Computed values

Formula  Method  Remark  Result
largely disordered Zr3V electrode on a-HfO2, with 4.5 interfacial O atoms per nm²  r²SCAN  a learned potential made the glass  metal work function after separation from the dielectric 3.612 eV
crystalline NbTa electrode on a-Al2O3, with 2 interfacial O atoms per nm²  r²SCAN  a learned potential made the glass  metal work function after separation from the dielectric 4.666 eV; unrelaxed work of separation 2.669 J m⁻²
NiW electrode on a-Al2O3  r²SCAN  a learned potential made the glass  metal work function after separation from the dielectric 4.45 eV; unrelaxed work of separation 1.86 J m⁻²
YSi3 electrode on a-HfO2  r²SCAN  a learned potential made the glass  metal work function after separation from the dielectric 3.21 eV; unrelaxed work of separation 2.07 J m⁻²
crystalline IrNb electrode on a-HfO2, with 2 interfacial O atoms per nm²  r²SCAN  a learned potential made the glass  metal work function after separation from the dielectric 4.852 eV; unrelaxed work of separation 4.075 J m⁻²
Co3In electrode on a-HfSiO4  r²SCAN  a learned potential made the glass  metal work function after separation from the dielectric 4.235 eV; unrelaxed work of separation 0.391 J m⁻²
Ir3Zn electrode on a-ZrO2  r²SCAN  a learned potential made the glass  metal work function after separation from the dielectric 4.503 eV; unrelaxed work of separation 1.729 J m⁻²
crystalline Ta electrode on a-Al2O3  r²SCAN  a learned potential made the glass  metal work function after separation from the dielectric 4.744 eV; unrelaxed work of separation 3.419 J m⁻²